Simulation summary

At the r2SCAN + spin-orbit coupling level, Zr$_{2}$FePtSb$_{2}$ in I-42d, No. 122 shows a spin splitting of the valence band of 7 meV, a linear-in-k valence-band spin-splitting parameter of 0.16 eV Å and a magnitude of the conduction-band spin splitting of 3 meV.
According to r2SCAN + spin-orbit coupling, K$_{2}$BiUO$_{6}$ in P4/m, No. 83 has a spin splitting of the valence band of 0.00 meV, a linear-in-k valence-band spin-splitting parameter of 0.00 eV Å, a magnitude of the conduction-band spin splitting of 0.00 meV and a conduction-band spin-splitting coefficient α of 0.00 eV Å.